DFT results

Co8SnGe [C2/m]; PBEsol+DMFT; Sommerfeld coefficient γ 129.9 mJ/(mol K²)
ZrMoSe3Te [No. 156]; PBEsol+DMFT; Sommerfeld coefficient γ 3.828 mJ/(mol K²)
TaV7Cr2Mn2 [No. 107]; PBEsol+DMFT; Sommerfeld coefficient γ 29.74 mJ/(mol K²)
YRuSn2 [No. 63]; PBEsol+DMFT; Sommerfeld coefficient γ 4.356 mJ/(mol K²)
Ni3PdAg [No. 15]; PBEsol+DMFT; Sommerfeld coefficient γ 132.55 mJ/(mol K²)
TiV2CN2 [No. 156], at the lattice parameters of TiW2CN2; PBEsol+DMFT; Sommerfeld coefficient γ 20.076 mJ/(mol K²)
Sr2RuCdO6 [No. 12]; PBEsol+DMFT; Sommerfeld coefficient γ 77.26 mJ/(mol K²)
TiVB6 [No. 8]; PBEsol+DMFT; Sommerfeld coefficient γ 4.928 mJ/(mol K²)
AlCoNi2C [No. 123]; PBEsol+DMFT; Sommerfeld coefficient γ 21.155 mJ/(mol K²)
V7Zn [No. 139]; PBEsol+DMFT; Sommerfeld coefficient γ 36.000 mJ/(mol K²)
NbMo3S7Se [No. 156]; PBEsol+DMFT; Sommerfeld coefficient γ 7.25 mJ/(mol K²)
TaNbVN3 [No. 143]; PBEsol+DMFT; Sommerfeld coefficient γ 4.014 mJ/(mol K²)
Y4Co2Pt2BC [No. 139]; PBEsol+DMFT; Sommerfeld coefficient γ 20.28 mJ/(mol K²)
H2V2O5 [No. 12], +2.4% equibiaxial strain in (001); PBEsol+DMFT; Sommerfeld coefficient γ 128.34 mJ/(mol K²)
D019 Fe3Ge [No. 194], +2.4% [0001] uniaxial strain; PBEsol+DMFT; Sommerfeld coefficient γ 101.84 mJ/(mol K²)
MoCo7 [No. 47]; PBEsol+DMFT; Sommerfeld coefficient γ 91.28 mJ/(mol K²)
HfNi2Si2 [I4/mmm], at 10 GPa; PBEsol+DMFT; Sommerfeld coefficient γ 5.575 mJ/(mol K²)
DyY3Ni2Ge6 [No. 191]; PBEsol+DMFT; Sommerfeld coefficient γ 11.22 mJ/(mol K²)
BaMg2LaFe [No. 123], +1% equibiaxial strain in (001); PBEsol+DMFT; Sommerfeld coefficient γ 13.425 mJ/(mol K²)
La2Ni2GeP [Amm2]; PBEsol+DMFT; Sommerfeld coefficient γ 9.114 mJ/(mol K²)
B19 NbPt; PBEsol+DMFT; Sommerfeld coefficient γ 4.256 mJ/(mol K²)
Zr2NbB6 [No. 166]; PBEsol+DMFT; Sommerfeld coefficient γ 4.509 mJ/(mol K²)
HfFe2In [No. 123], at the lattice parameters of TiFe2In; PBEsol+DMFT; Sommerfeld coefficient γ 25.540 mJ/(mol K²)
Hf2V3Mo2 [No. 12]; PBEsol+DMFT; Sommerfeld coefficient γ 33.285 mJ/(mol K²)
LaCo2GeN [No. 63]; PBEsol+DMFT; Sommerfeld coefficient γ 25.500 mJ/(mol K²)
Sr2PdNiAs4 [No. 6]; PBEsol+DMFT; Sommerfeld coefficient γ 6.064 mJ/(mol K²)
MgSc2Pd3 [P4/mmm], +3.6% uniaxial strain along [110]; PBEsol+DMFT; Sommerfeld coefficient γ 7.098 mJ/(mol K²)
MoPt [Pmma]; PBEsol+DMFT; Sommerfeld coefficient γ 4.236 mJ/(mol K²)
Fe3Co4Pt3 [P3m1]; PBEsol+DMFT; Sommerfeld coefficient γ 189.6 mJ/(mol K²)
Co2NiAl3 [No. 123]; PBEsol+DMFT; Sommerfeld coefficient γ 12.468 mJ/(mol K²)
LaNi2SbN [No. 63]; PBEsol+DMFT; Sommerfeld coefficient γ 10.265 mJ/(mol K²)
L10 CoPt; PBEsol+DMFT; Sommerfeld coefficient γ 44.82 mJ/(mol K²)